Calculated properties

At the r2SCAN level, a (001)-oriented double perovskite Sr₂CaWO₆ surface in P2₁/c, monoclinic (terminated by O over 2 Sr and, on the other side, terminated by 2 O over CaW) shows an average surface formation energy of 1.10 J/m2, an occupied surface-state energy relative to the VBM of 0.65 eV and a mean tensile surface stress averaged over in-plane directions of 0.9 N/m. At the r2SCAN level, the (001) surface of Nd10Au3As8O10 in I4/m (ending in Au3As8 over Nd and, on the other side, ending in Nd over 4 Nd) shows an average surface formation energy of 1.38 J/m2 and a mean tensile surface stress averaged over in-plane directions of 0.6 N/m. According to r2SCAN, a (001)-oriented W₂Rh₃Zn surface in P4/mmm, tetragonal (terminated by Zn over Rh and, on the other side, terminated by Rh over W) has an average surface formation energy of 1.78 J/m2 and a mean tensile surface stress averaged over in-plane directions of 1.7 N/m. At the r2SCAN level, a (210)-oriented Mg₂Ir₅SiB₂ surface in P4/mbm, tetragonal (terminated by 2 Ir over 2 B and, on the other side, terminated by Mg over Mg₂Ir₃Si) shows an average surface formation energy of 2.34 J/m2 and a mean tensile surface stress averaged over in-plane directions of 1.3 N/m. According to r2SCAN, a (100)-oriented half-Heusler MgNiBi surface in F4̄3m, cubic (terminated by Ni over MgBi and, on the other side, terminated by MgBi over Ni) has an average surface formation energy of 1.09 J/m2 and a mean tensile surface stress averaged over in-plane directions of 0.2 N/m. At the r2SCAN+rVV10 level, a (001)-oriented BaCdSb₂ surface in I4/mmm, tetragonal (terminated by half a plane of Ba over Sb and, on the other side, terminated by half a plane of Ba over 2 Sb) shows an average surface formation energy of 0.76 J/m2 and a mean tensile surface stress averaged over in-plane directions of -0.6 N/m. According to r2SCAN+U, a (101̄4)-oriented MnSc₂SnO₆ surface in R3, rhombohedral (terminated by O over 2 O) has an average surface formation energy of 1.35 J/m2, a lowest empty surface level below the bottom of the conduction band of 0.25 eV and a mean tensile surface stress averaged over in-plane directions of 1.5 N/m. According to r2SCAN, the (100) surface of ScPdPtGa in F-43m (ending in PdPt over ScGa and, on the other side, ending in ScGa over PdPt) has an average surface formation energy of 1.67 J/m2 and a mean tensile surface stress averaged over in-plane directions of 2.7 N/m. At the r2SCAN level, a (110)-oriented Y₃Ir₂ surface in I4/mcm, tetragonal (terminated by 2 Ir (out of YIr₂) over 4 Y, 4 Y and Y₈Ir₁₀ and, on the other side, terminated by Ir over Y (out of YIr₂) and 2 Ir) shows an average surface formation energy of 1.36 J/m2 and a mean tensile surface stress averaged over in-plane directions of 1.4 N/m. According to r2SCAN, a (100)-oriented CdBeS₂ surface in Pmc2₁, orthorhombic (terminated by BeS over CdS and, on the other side, terminated by CdS over BeS) has an average surface formation energy of 0.40 J/m2 and a mean tensile surface stress averaged over in-plane directions of 0.4 N/m. At the r2SCAN level, a (101)-oriented LaScGe surface in I4/mmm, tetragonal (terminated by La over Sc and, on the other side, terminated by Ge over Sc) shows an average surface formation energy of 1.29 J/m2 and a mean tensile surface stress averaged over in-plane directions of 1.2 N/m. At the r2SCAN level, the (211) surface of Y4C3 in I-43d (ending in half a plane of Y over Y and C) shows an average surface formation energy of 1.52 J/m2 and a mean tensile surface stress averaged over in-plane directions of 1.6 N/m. At the r2SCAN level, a (101̄1)-oriented BaCu₂Ga surface in R3̄m, rhombohedral (terminated by Ga over Cu and, on the other side, terminated by Cu over Ba) shows an average surface formation energy of 0.98 J/m2 and a mean tensile surface stress averaged over in-plane directions of 0.1 N/m. According to r2SCAN, a (100)-oriented Sc₃Ir₄Zn surface in P4/mmm, tetragonal (terminated by Sc₃Zn over 4 Ir and, on the other side, terminated by 4 Ir over Sc₃Zn) has an average surface formation energy of 2.66 J/m2 and a mean tensile surface stress averaged over in-plane directions of 1.2 N/m. At the r2SCAN level, a (001)-oriented ordered TiGe₀.₅Si₀.₅ surface in Amm2, orthorhombic (terminated by Si over Ti and, on the other side, terminated by Ge over Ti) shows an average surface formation energy of 1.57 J/m2 and a mean tensile surface stress averaged over in-plane directions of 3.1 N/m. At the r2SCAN level, a (101)-oriented LaMnCuGe₂ surface in I4̄m2, tetragonal (terminated by half a plane of La over Mn and, on the other side, terminated by half a plane of La over Cu) shows an average surface formation energy of 1.39 J/m2 and a mean tensile surface stress averaged over in-plane directions of 0.8 N/m. According to r2SCAN+rVV10, a (101)-oriented ordered HgSe₀.₅S₀.₅ surface in I4̄2d, tetragonal (terminated by half a plane of Se over Hg) has an average surface formation energy of 0.39 J/m2 and a mean tensile surface stress averaged over in-plane directions of 0.1 N/m. According to r2SCAN, a (0001)-oriented Hf₃Nb₂Ga₃ surface in P6₃/mcm, hexagonal (terminated by Hf₃Ga₃ over 2 Nb and, on the other side, terminated by 2 Nb over Hf₃Ga₃) has an average surface formation energy of 2.25 J/m2 and a mean tensile surface stress averaged over in-plane directions of 0.9 N/m. According to r2SCAN, the (010) surface of Ga3Al2P3S3 in Pmm2 (ending in S over Al and, on the other side, ending in GaP over GaP and GaP) has an average surface formation energy of 0.78 J/m2, an occupied surface-state energy relative to the VBM of 0.12 eV, a lowest empty surface level below the bottom of the conduction band of 0.82 eV and a mean tensile surface stress averaged over in-plane directions of 0.7 N/m. At the r2SCAN+rVV10 level, a (001)-oriented Ba₂LaGeSe₅ surface in Cmc2₁, orthorhombic (terminated by half a plane of Ba over Se) shows an average surface formation energy of 0.72 J/m2 and a mean tensile surface stress averaged over in-plane directions of 0.0 N/m. According to r2SCAN, the (110) surface of CdZn7Se8 in F-43m (ending in Se over Zn4Se2 and, on the other side, ending in CdZn3Se4 over Se) has an average surface formation energy of 0.40 J/m2 and a mean tensile surface stress averaged over in-plane directions of 0.3 N/m. According to r2SCAN+rVV10, a (101̄0)-oriented HgSnSe surface in P3m1, trigonal (terminated by Hg over Sn and, on the other side, terminated by Se over Sn) has an average surface formation energy of 0.48 J/m2 and a mean tensile surface stress averaged over in-plane directions of 0.5 N/m. According to r2SCAN, the (001) surface of TiV2C2 in Immm (ending in Ti over C and, on the other side, ending in C over V) has an average surface formation energy of 3.09 J/m2 and a mean tensile surface stress averaged over in-plane directions of -0.3 N/m. According to r2SCAN, a (101̄1)-oriented Ba₂CaPt₇B₂ surface in R3̄m, rhombohedral (terminated by Ca over Pt and, on the other side, terminated by Pt over Ba) has an average surface formation energy of 1.31 J/m2 and a mean tensile surface stress averaged over in-plane directions of 2.5 N/m.